Computed values

When Rb3Ru2Cl9 [#194] is calculated with r2SCAN+rVV10 shifted to the HSE06 gap, the computed onset above band gap is 0.14 eV, the onset of direct absorption at 10 per μm is 1.99 eV, the direct absorption at 589 nm is 2.7 per μm and the efficiency of an ideal solar cell 0.5 μm thick by direct absorption is 13.6 %.
We ran r2SCAN+U shifted to the HSE06 gap on Sr2PbO4-type manganese(II) orthogermanate and found that its computed onset above band gap is 1.30 eV, its onset of direct absorption at 10 per μm is 5.19 eV, its direct absorption at 589 nm is 0.00 per μm and its efficiency of an ideal solar cell 0.5 μm thick by direct absorption is 1.4 %.
When RuPS [#4] is calculated with r2SCAN shifted to the HSE06 gap, the computed onset above band gap is 0.38 eV, the onset of direct absorption at 10 per μm is 2.25 eV, the direct absorption at 589 nm is 0.00 per μm and the efficiency of an ideal solar cell 0.5 μm thick by direct absorption is 15.2 %.
We ran r2SCAN+rVV10 shifted to the HSE06 gap on C14H17N3S [#2] and found that its computed onset above band gap is 0.01 eV, its onset of direct absorption at 10 per μm is 2.43 eV, its direct absorption at 589 nm is 0.00 per μm and its efficiency of an ideal solar cell 0.5 μm thick by direct absorption is 13.7 %.